According to r2SCAN, a neutral Mn vacancy in hexagonal Mn3Sn (space group P63/mmc) (Mn-rich) has a formation energy before geometry optimization of 0.69 eV and a ΔM<sub>tot</sub> of 3.3 Bohr magnetons.
According to r2SCAN, a neutral Pd vacancy in CaPdF4 (space group I4/mcm) (Pd-rich) has a formation energy before geometry optimization of 4.06 eV and a ΔM<sub>tot</sub> of 2 Bohr magnetons.
At the r2SCAN level, the v<sub>In</sub><sup>0</sup> defect in InPd<sub>2</sub>Y (space group No. 225) (in the indium-rich limit) (remark: ends as Pd on In's site beside a vacancy of Pd) shows a formation energy before geometry optimization of 2.84 eV and a ΔM<sub>tot</sub> of 0.0 Bohr magnetons.
According to r2SCAN, the v<sub>Sr</sub><sup>0</sup> defect in BST50 (space group No. 107) (in the strontium-rich limit) has a formation energy before geometry optimization of 10.30 eV and a ΔM<sub>tot</sub> of 0.0 Bohr magnetons.
At the r2SCAN level, the v<sub>Sr</sub><sup>0</sup> defect in CrFeSr<sub>2</sub>AsO<sub>3</sub> (space group No. 129) (Wyckoff 2c, x = 0.25, y = 0.25, z = 0.2, strontium-rich) shows a formation energy before geometry optimization of 5.31 eV and a ΔM<sub>tot</sub> of 0.1 Bohr magnetons.
According to r2SCAN, the v<sub>Cu</sub><sup>0</sup> defect in CuYBaS<sub>3</sub> (space group No. 63) (in the copper-rich limit) has a formation energy before geometry optimization of 1.35 eV.
According to r2SCAN, the v<sub>Ba</sub><sup>0</sup> defect in barium tetragermanate (space group No. 150) (in the barium-rich limit) has a formation energy before geometry optimization of 12.88 eV and a ΔM<sub>tot</sub> of 2 Bohr magnetons.
At the r2SCAN level, the v<sub>Sb</sub><sup>0</sup> defect in pyrite-type platinum diantimonide (space group No. 205) (in the antimony-rich limit) shows a formation energy before geometry optimization of 3.39 eV and a ΔM<sub>tot</sub> of 0.0 Bohr magnetons.
At the r2SCAN+rVV10 level, a neutral Te vacancy in HfTe3 (space group P21/m) (site 2e at 0.07 0.25 0.83, Te-rich) shows a formation energy before geometry optimization of 1.24 eV.
According to r2SCAN, the v<sub>Co</sub><sup>0</sup> defect in siegenite (CoNi<sub>2</sub>S<sub>4</sub>) (in the cobalt-rich limit) has a formation energy before geometry optimization of 2.08 eV and a ΔM<sub>tot</sub> of -0.7 Bohr magnetons.
At the r2SCAN level, a neutral O vacancy in Pb4ZrTi3O12 (space group I4mm) (site 8d at 0.25 0 0.82, O-rich) shows a formation energy before geometry optimization of 5.50 eV and a ΔM<sub>tot</sub> of 0.0 Bohr magnetons.
According to r2SCAN, a neutral Sn vacancy in Ir5Sn7 (space group I4mm) (site 4b at 0 0.5 0.09, Sn-rich) has a formation energy before geometry optimization of 2.63 eV and a ΔM<sub>tot</sub> of 0.0 Bohr magnetons.